monoclinic InFe2Y4Ge4 (#12) by DFT-r2SCAN -> elastic constant (C46) 4.1 GPa
Ag2MgSiTe4 (I-4), temperature: 300 by DFT-PBEsol -> lattice thermal conductivity along c at 300 K by the Boltzmann equation in PBEsol 0.98 W/(m K)
Bi2Se3 (C2/m), N on Se's site, site 4i at 0.17 0 0.14, in the growth that favours it most by r2SCAN+rVV10 with HSE06 band edges -> formation energy with Fermi level at valence band top (charge +1) 2.62 eV, formation energy with Fermi level at valence band top (charge -1) 3.62 eV
Ba2Pd (Pnma) by DFT-r2SCAN -> plasma frequency 2.12 eV, rms Fermi velocity 2.85 ×10⁵ m/s, resistivity times mean free path 34.4 ×10⁻¹⁶ Ω m², lowest plasma frequency 1.48 eV, highest plasma frequency 2.54 eV, resistivity times mean free path along best axis 26.5 ×10⁻¹⁶ Ω m²
orthorhombic InAgSr (#44) by DFT-r2SCAN -> colour CIELAB (L*) 84, colour CIELAB (a*) 0.00, colour CIELAB (b*) 4, colour CIELAB (C*) 4
orthorhombic V2CaO4 (#70) by r2SCAN+U -> mean spins with what they induce (V) 2 μB
orthorhombic AlCo5MoTa (#38) by BEEF-vdW (remark: doubtful: the cells may be in different spin or electronic states, so their differences needn't come from the stated change) -> density of states within about 0.4 eV of the Fermi level 0.875 states/eV per atom
CdI2-type nickel dioxide, negative charge carriers (e⁻) by r2SCAN+U + SOC (remark: The undoped crystal's own electrons and holes change the coefficient by 10 μV/K or more up to 10¹⁸ per cm³ at 900 K, and the second set's often at heavier doping and lower temperature too. Those values hang on the gap, and on giving electrons and holes the same relaxation time. HSE06 gives these bands a gap of 2.48 eV) -> Seebeck coefficient at 900 K (doping 1e+18 per cm³) -783 μV/K, Seebeck coefficient at 900 K (doping 1e+19 per cm³) -596 μV/K, Seebeck coefficient at 900 K (doping 1e+20 per cm³) -399 μV/K, Seebeck coefficient at 900 K (doping 1e+21 per cm³) -213 μV/K